{"compound": "tetragonal ordered Ge0.5Si0.5O2", "space_group": "P-421m", "method": "r²SCAN", "cell volume [Å³]": 102.6, "number of atoms in the cell": 12, "volume per atom [Å³]": 8.549}
{"compound": "orthorhombic F3Y", "space_group": "Pnma", "method": "r2SCAN0", "cell volume (Z = 4) [Å³]": 189.0}
{"compound": "tetragonal ordered In0.5Al0.5As0.25Sb0.75", "space_group": "P-4m2", "method": "MS1", "cell volume [Å³]": 246.6, "number of atoms in the cell": 8}
{"compound": "monoclinic Br5CdKSn", "space_group": "C2/c", "method": "r2SCAN+rVV10", "cell volume [Å³]": 1141, "number of formula units Z": 4}
{"compound": "rock-salt SbSc", "space_group": "Fm-3m", "method": "GGA-PBE", "cell volume [Å³]": 204.4, "number of atoms in the cell": 8}
{"compound": "triclinic CdSc2SeTe3", "space_group": "P1", "method": "r²SCAN", "cell volume (Z = 1) [Å³]": 248.9}
{"compound": "Ni5Ag", "space_group": "P4/mmm", "method": "GGA-PBEsol", "cell volume (Z = 1) [Å³]": 68.70}
{"compound": "tetragonal Cu2HfS4Zn", "space_group": "I-42m", "method": "GGA-PBEsol", "cell volume (16 atoms) [Å³]": 307.2, "volume per atom [Å³]": 19.20}
{"compound": "MoFeCo3Cu3", "space_group": "P-4m2", "method": "MACE-MPA-0 (machine-learned potential)", "cell volume (8 atoms) [Å³]": 95.03}
{"compound": "orthorhombic CdLaNi", "space_group": "Cmcm", "method": "r²SCAN", "cell volume [Å³]": 269.8, "number of atoms in the cell": 12, "volume per atom [Å³]": 22.48}
{"compound": "trigonal Br2Ti", "space_group": "P-3m1", "method": "PBE+D3", "cell volume (Z = 1) [Å³]": 71.73}
{"compound": "ScHfZn3", "space_group": "Cmcm", "method": "r²SCAN", "cell volume [Å³]": 351.0, "number of formula units Z": 4}
{"compound": "orthorhombic B4Ni5Sc2", "space_group": "Pbam", "method": "GGA-PBE", "cell volume [Å³]": 226.6, "number of formula units Z": 2}
{"compound": "tetragonal BaCsP", "space_group": "P4/nmm", "method": "r²SCAN", "cell volume [Å³]": 258.2, "number of atoms in the cell": 6, "volume per atom [Å³]": 43.04}
{"compound": "orthorhombic Co3RuV2", "space_group": "Cmmm", "method": "r²SCAN", "cell volume (12 atoms) [Å³]": 142.6}
{"compound": "Ta2Ir5RuSi4", "space_group": "I4/mmm", "method": "r²SCAN", "cell volume [Å³]": 330.5, "number of atoms in the cell": 24}